DFT results

We ran GGA-PBEsol on AlFe2Si (#225) and found that its volume of the unit cell is 171.1 Å³ and its number of formula units Z is 4. We ran r2SCAN+U on Rb2Fe2SnSi5O16 (#1) and found that its volume of the unit cell is 408.2 Å³ and its number of formula units Z is 1. When Au4CuBi4 (I-42m) is calculated with r²SCAN, the volume of the unit cell (Z = 2) is 434.4 Å³. When SbI3Cl8 (#2) is calculated with r2SCAN+rVV10, the volume of the unit cell (12 atoms) is 372.7 Å³. We ran r2SCAN+SOC on SnPSe (#71) and found that its volume of the unit cell (12 atoms) is 342.8 Å³. When Ti (Fm-3m) is calculated with PET-OMat-S (machine-learned potential), the volume of the unit cell is 68.94 Å³, the number of atoms in the cell is 4 and the volume per atom is 17.23 Å³. We ran GGA-PBEsol on Ca2AlGe2 (#127) and found that its volume of the unit cell is 218.0 Å³ and its number of atoms in the cell is 10. When Ac2HgIO8 (#12) is calculated with r²SCAN, the volume of the unit cell (Z = 2) is 394.3 Å³. When CeYBi (#139) is calculated with GGA-PBE, the volume of the unit cell is 350.0 Å³ and the number of atoms in the cell is 12. We ran r²SCAN on Cr4O7 (P-1) and found that its volume of the unit cell is 212.5 Å³ and its number of atoms in the cell is 22. We ran r2SCAN+rVV10 on Ti3HfSSe7 (#8) and found that its volume of the unit cell is 540.5 Å³ and its number of formula units Z is 2. When GaAlSb2 (#160) is calculated with MS0, the volume of the unit cell (hexagonal axes) is 350.7 Å³ and the number of atoms in the cell is 12.